Computed values

We ran optB88-vdW on a 2D form of InS (bilayer, parallel stacking, S over In) and found that its interlayer binding energy Eb of the two sheets is 0.333 J m-2.
We ran PBE+D3(BJ) on a 2D form of ordered GaTe₀.₅Se₀.₅ (bilayer, 180° twist, Se above a hollow site) and found that its interlayer binding energy Eb of the two sheets is 0.305 J m-2.
When a sheet of MoSTe (two layers, parallel, S over a hollow) is calculated with DFT-LDA, the interlayer binding energy Eb of the two sheets is 0.213 J m-2.
When a 2D form of SnSb₂Te₄ (bilayer, parallel stacking, Te over Sb) is calculated with rVV10, the interlayer binding energy Eb of the two sheets is 0.378 J m-2.
We ran rev-vdW-DF2 on a 2D form of PbBi₂Te₄ (bilayer, parallel stacking, Te over Bi) and found that its interlayer binding energy Eb of the two sheets is 0.280 J m-2.
When a 2D form of MoSSe (bilayer, 180° twist, S above a hollow site) is calculated with rev-vdW-DF2, the interlayer binding energy Eb of the two sheets is 0.326 J m-2.
We ran PBE+D3 on a 2D form of Bi₂Te₂Se (two monolayers stacked with a 180° twist, tellurium above tellurium) and found that its interlayer binding energy Eb of the two sheets is 0.228 J m-2.
We ran vdW-DF-cx on a 2D form of Bi₂Se₂Te (bilayer, 180° twist, Se on top of Te) and found that its interlayer binding energy Eb of the two sheets is 0.375 J m-2.